W8Al3B (space group P422) by MS1 → volume of the unit cell (12 atoms) 172.6 Å³